First-principles data

Compound	Space group	System	Theory	Remark	Result
Rb₃Ni₂AuF₉	P4/mmm	-	r2SCAN+U	-	heat of formation -2.36 eV per atom
Ag₂BiTeI₃	Cm	-	r2SCAN+D4	-	theoretical VBM–CBM gap 1.06 eV
InAl₃As₄	P4̄3m	-	PET-OMAD-S (machine-learned potential)	-	Hill shear modulus 31.84 GPa; aggregate Young's modulus Y (VRH) 81.77 GPa; c11 90.80 GPa; c12 49.36 GPa; c44 42.46 GPa; VRH Poisson's ratio 0.284
rocksalt TiC	-	ε_biax = +1.6% in the (110) plane, all other strains zero	GFN1-xTB (tight binding)	-	min. optical phonon freq. at Γ (imag. as negative) 332.6 cm^-1
LiMnP	P4/nmm	-	HSE06+D3	-	net magnetization 0.00 μB/atom
Sc₂AlGe₂	P4/mbm	-	DFT (r2SCAN)	-	rigidity modulus 65 GPa; Young modulus 159 GPa
BaAgF₄	I4/mcm	-	r2SCAN+rVV10	-	bulk modulus B 58 GPa
Al4TeSeS2	-	sheet	LAK	doubtful	valence band maximum below the vacuum level 5.58 eV
BaMgGeO₄	I4̄	-	evGW0	-	theoretical VBM–CBM gap 6.86 eV
AlBN2	P3m1	-2.4% biaxial strain in the (10-10) plane	AM05	-	elastic strain energy 17.67 meV per atom; mean in-plane stress (negative in compression) -14.65 GPa
Fe₅SiO₈	R3m	transition: Curie	r2SCAN+U fit to orders, Monte Carlo	-	TC from Jij fitted to energies of spin configurations 558 K
Pd₄InPbBi₂	Cm	-	DFT (r2SCAN)	-	mass density 11.74 g/cm3; E_compound − E_competing phases 56 meV per atom; atomization energy per atom 3.59 eV per atom; DOS at EF 0.45 per eV per atom